Compound & Space group & Method & Result \\
\hline
BaSrPdAu & Amm2 & r²SCAN & unscreened Drude plasma energy 3.58 eV; minimum Drude plasma frequency over polarization directions 3.17 eV; first (lowest) plasmon energy 8.08 eV; quasi-static Q_LSPR (−ε_1/ε_2) at 633 nm 0.25; solar absorptivity of the opaque material 51 %; luminous transmittance of a 10 nm thick film 40 % \\
intermetallic Mg₂ZnIn₂ & No. 38 & r²SCAN & unscreened Drude plasma energy 8.75 eV; minimum Drude plasma frequency over polarization directions 7.87 eV; first (lowest) plasmon energy 11.52 eV; quasi-static Q_LSPR (−ε_1/ε_2) at 633 nm 1.1; solar absorptivity of the opaque material 15 %; luminous transmittance of a 10 nm thick film 14 % \\
LaMnNiGe₂ (lanthanum manganese nickel germanide) & No. 119 & r²SCAN & unscreened Drude plasma energy 3.72 eV; minimum Drude plasma frequency over polarization directions 3.33 eV; first (lowest) plasmon energy 14.61 eV; solar absorptivity of the opaque material 51 %; luminous transmittance of a 10 nm thick film 26 %; hyperbolic bandwidth 0.00 eV \\
Sr₇Bi₃N₂ (strontium bismuth nitride) & No. 65 & r²SCAN+rVV10 & unscreened Drude plasma energy 1.70 eV; minimum Drude plasma frequency over polarization directions 1.44 eV; first (lowest) plasmon energy 5.88 eV; solar absorptivity of the opaque material 72 %; luminous transmittance of a 10 nm thick film 56 %; hyperbolic bandwidth 0.04 eV \\
intermetallic La₅Pd₂Pt₅ & No. 12 & r²SCAN & unscreened Drude plasma energy 2.95 eV; minimum Drude plasma frequency over polarization directions 2.66 eV; first (lowest) plasmon energy 11.09 eV; solar absorptivity of the opaque material 48 %; luminous transmittance of a 10 nm thick film 30 %; hyperbolic bandwidth 0.00 eV \\